## monoclinic C<sub>2</sub>CdN<sub>2</sub>Se<sub>2</sub> [P2<sub>1</sub>/c]
r2SCAN+D3(BJ)-ATM results
hole eff. mass (directional harmonic avg.): 1.324 m_e

## orthorhombic LiLu<sub>2</sub>O<sub>3</sub>H [Immm]
PBEsol+U results
hole eff. mass (directional harmonic avg.): 0.743 m_e

## cubic silicon tetrabromide [I-43m]
TASK results
hole eff. mass (directional harmonic avg.): 2.361 m_e

## tetragonal Ba<sub>2</sub>Ca<sub>2</sub>SbBiS [I4mm]
r²SCAN results
remark: doubtful
hole eff. mass (directional harmonic avg.): 0.268 m_e

## trigonal RbCu<sub>3</sub>TeSe [P3m1]
rev-vdW-DF2 results
hole eff. mass (directional harmonic avg.): 0.535 m_e

## tetragonal ordered Rb<sub>0.5</sub>Na<sub>0.5</sub>MgP [P4mm]
LDA+SOC results
hole eff. mass (directional harmonic avg.): 0.723 m_e

## tetragonal AgAuGa<sub>2</sub>S<sub>4</sub> [I-4], (1+1) SL
GGA-PBEsol results
hole eff. mass (directional harmonic avg.): 0.166 m_e

## trigonal ordered LiTaSe<sub>1.5</sub>S<sub>0.5</sub> [P3m1]
DFT-LDA results
hole eff. mass (directional harmonic avg.): 0.645 m_e

## orthorhombic ordered Cs<sub>0.2</sub>Na<sub>0.8</sub>Cl [Immm]
mTASK results
remark: doubtful
hole eff. mass (directional harmonic avg.): 1.106 m_e

## trigonal InAl<sub>2</sub>P<sub>2</sub>As [P3m1]
WC results
hole eff. mass (directional harmonic avg.): 0.246 m_e

## KRbLi2ZrTe4 [P2]
GGA-PBEsol results
hole eff. mass (directional harmonic avg.): 0.604 m_e
shear modulus (VRH average): 7.38 GPa
aggregate Young's modulus Y (VRH): 18.87 GPa
highest zone-center phonon frequency of the computed cell: 372.2 cm^-1
mixing enthalpy with respect to C222 Rb<sub>2</sub>Li<sub>2</sub>ZrTe<sub>4</sub> and C222 K<sub>2</sub>Li<sub>2</sub>ZrTe<sub>4</sub>: 0.432 meV/atom
Poisson's ratio from the Hill-averaged bulk and shear moduli: 0.278

## Ca4Bi2O [I4/mmm], +0.5% uniaxial strain along [100]
r²SCAN results
hole eff. mass (directional harmonic avg.): 0.229 m_e
E<sub>strained</sub> − E<sub>unstrained</sub>: 0.149 meV/atom
longitudinal stress in uniaxial tension (+) or compression (−): 0.455 GPa

## orthorhombic In<sub>2</sub>Ga<sub>3</sub>AlSb<sub>6</sub> [Pmm2]
r²SCAN results
remark: doubtful: the gap is so narrow that the bands may be inverted
hole eff. mass (directional harmonic avg.): 0.060 m_e

## monoclinic Ag<sub>2</sub>PbI<sub>4</sub> [C2/m]
MS0 results
remark: doubtful
hole eff. mass (directional harmonic avg.): 1.258 m_e

## triclinic C<sub>16</sub>H<sub>11</sub>IO [P1]
r2SCAN+D3(BJ) results
hole eff. mass (directional harmonic avg.): 2.400 m_e

## orthorhombic Bi<sub>2</sub>TeO<sub>6</sub> [Aea2]
GGA-PBEsol results
hole eff. mass (directional harmonic avg.): 2.739 m_e

## triclinic C<sub>11</sub>H<sub>24</sub>Cl<sub>6</sub>Al<sub>2</sub>Te<sub>2</sub> [P-1]
mBEEF results
hole eff. mass (directional harmonic avg.): 9.034 m_e

## monoclinic ordered Mg<sub>0.25</sub>Cd<sub>0.75</sub>Te<sub>0.25</sub>S<sub>0.75</sub> [Cm]
r²SCAN results
hole eff. mass (directional harmonic avg.): 0.414 m_e
highest zone-center phonon frequency of the computed cell: 335.6 cm^-1
mixing enthalpy with respect to I-42m MgCd<sub>3</sub>Te<sub>4</sub> and I-42m MgCd<sub>3</sub>S<sub>4</sub>: 23.98 meV/atom

## monoclinic ordered Cd<sub>2</sub>Ge<sub>0.5</sub>Si<sub>0.5</sub>O<sub>4</sub> [P2/m], under biaxial strain of +1.6% in the (010) plane
r²SCAN results
remark: doubtful: two programs disagree under PBEsol
hole eff. mass (directional harmonic avg.): 1.804 m_e

## hexagonal W<sub>2</sub>MoSe<sub>6</sub> [P-6m2]
rev-vdW-DF2 results
hole eff. mass (directional harmonic avg.): 1.004 m_e

## RbKGe2H6 [Pm]
GGA-PBEsol results
hole eff. mass (directional harmonic avg.): 1.255 m_e
shear modulus (VRH average): 7.62 GPa
aggregate Young's modulus Y (VRH): 19.09 GPa
highest zone-center phonon frequency of the computed cell: 1722 cm^-1
mixing enthalpy with respect to P21/m KGeH<sub>3</sub> and P21/m RbGeH<sub>3</sub>: 1.909 meV/atom
Poisson's ratio from the Hill-averaged bulk and shear moduli: 0.252

## triclinic C<sub>12</sub>H<sub>12</sub>N<sub>2</sub>Te<sub>2</sub> [P-1]
HSE06+D3(BJ) results
remark: doubtful
hole eff. mass (directional harmonic avg.): 1.277 m_e

## trigonal Cd<sub>6</sub>S<sub>5</sub>Se [P31m]
r²SCAN results
hole eff. mass (directional harmonic avg.): 0.392 m_e

## RbNa2CuO2 [I4/mmm]
GAM results
remark: doubtful: it relaxed to a cell whose proportions differ from the given one's by over 8%
hole eff. mass (directional harmonic avg.): 2.868 m_e
elastic tensor component C<sub>11</sub>: 60.62 GPa
elastic tensor component C<sub>12</sub>: 20.56 GPa
elastic tensor component C<sub>13</sub>: 29.72 GPa
elastic tensor component C<sub>33</sub>: 46.08 GPa

## Ga2Se2Te [I41md], +1.5% biaxial strain in the (001) plane, other dimensions held
DFT-LDA results
hole eff. mass (directional harmonic avg.): 0.370 m_e
E<sub>strained</sub> − E<sub>unstrained</sub>: 2.792 meV/atom
mean biaxial stress (tension positive): 1.036 GPa

## orthorhombic CdSnO<sub>2</sub> [Pmm2], at 4 GPa
rVV10 results
hole eff. mass (directional harmonic avg.): 0.262 m_e

## rhombohedral germanium selenide [R-3m], freestanding sheet, thickness 1 layer
MVS results
hole eff. mass (directional harmonic avg.): 1.860 m_e

## monoclinic ordered KAlSe<sub>1.5</sub>S<sub>0.5</sub> [Pm]
mBEEF results
hole eff. mass (directional harmonic avg.): 2.165 m_e
optical transition energy (median): 7.196 eV

## trigonal NbSeSH [P3m1], (3+3) SL
rVV10 results
hole eff. mass (directional harmonic avg.): 1.411 m_e
shear modulus (VRH average): 32.57 GPa
aggregate Young's modulus Y (VRH): 81.73 GPa
Poisson's ratio from the Hill-averaged bulk and shear moduli: 0.255

## monoclinic C<sub>24</sub>H<sub>28</sub>N<sub>2</sub>O<sub>4</sub> [C2/c], at 2 GPa
vdW-DF-cx results
hole eff. mass (directional harmonic avg.): 2.518 m_e

## monoclinic TiSiN<sub>2</sub>O [Cc]
MVS results
remark: doubtful
hole eff. mass (directional harmonic avg.): 2.600 m_e

## tetragonal KCuSiC [P4mm]
v2-sregTM results
hole eff. mass (directional harmonic avg.): 0.852 m_e